First-principles data

Formula & Space group & Theory & E$_{hull}$ [meV per atom] & Cohesive energy of the solid [eV atom⁻¹] & Density of states at the Fermi level [per eV per atom] & Sommerfeld parameter γ from the bare DOS at E$_F$ [mJ/(mol K²)] & Calculated density [g/cm3] & Formation energy per atom including spin-orbit coupling [eV atom⁻¹] \\
\hline
Sr2CaSn2 & C2/m & DFT-r2SCAN & 91 & 3.15 & 0.22 & 2.60 & 4.21 & -0.714 \\